crystal  symmetry  method  total magnetic moment [μB per formula unit]
C9Ta17Ti  R3m  r2SCAN  0.00